DFT results

monoclinic AuPCl in C2/m, no spin
functional: r2SCAN+rVV10
theoretical density: 5.98 g/cc
cohesive energy: 3.24 eV atom⁻¹

Mg2Pd5 in C2/c
functional: r2SCAN meta-GGA
theoretical density: 9.00 g/cc
energy above the convex hull of competing phases: 29 meV/atom
cohesive energy: 3.91 eV atom⁻¹
density of states at the Fermi level: 0.35 per eV per atom